- MoO3 (molybdic oxide) (Amm2), gap: G0W0: the Bethe-Salpeter equation (on r²SCAN's bands) binding energy of the lowest singlet exciton by the Bethe-Salpeter equation 0.514 eV, height of the first bright exciton above the lowest singlet 0.000 meV, separation of the lowest singlet from the first that isn't dark 0.000 meV, total oscillator strength of the first bright exciton 2.02 per nm³, best-polarised oscillator strength of the first bright exciton 6.1 per nm³, height of the lowest singlet exciton above the lowest triplet 373.6 meV
- Ti3GeO8 (P-4m2), gap: G0W0: the Bethe-Salpeter equation (on r²SCAN's bands) binding energy of the lowest singlet exciton by the Bethe-Salpeter equation 0.327 eV, height of the first bright exciton above the lowest singlet 108 meV, separation of the lowest singlet from the first that isn't dark 6 meV, total oscillator strength of the first bright exciton 1.25 per nm³, best-polarised oscillator strength of the first bright exciton 1.9 per nm³, height of the lowest singlet exciton above the lowest triplet 27.0 meV